DFT results

Crystal & Space group & Case & Theory & Highest power factor over relaxation time (300 K) [×10¹⁰ W/(m K² s)] & Highest power factor over relaxation time (600 K) [×10¹⁰ W/(m K² s)] & Highest power factor over relaxation time (900 K) [×10¹⁰ W/(m K² s)] \\
\hline
Sr$_2$Ti$_7$O$_{16}$ & R-3 & hole carriers & r²SCAN+SOC & 16 & 28 & 31 \\